First-principles data

NbTlNa<sub>2</sub>O<sub>4</sub> (space group I-42m), +2% equibiaxial strain in (110) by MACE-MPA-0+D3(BJ) (machine-learned potential) -> elastic strain energy 1.299 meV/atom, average in-plane stress (tensile positive) 0.611 GPa
Sc<sub>6</sub>C<sub>2</sub>O<sub>2</sub>N (space group C2/m) by DFT (r2SCAN) -> Sc–N nearest-neighbor distance 2.17 Å, Sc–C nearest-neighbor distance 2.21 Å, Sc–O nearest-neighbor distance 2.29 Å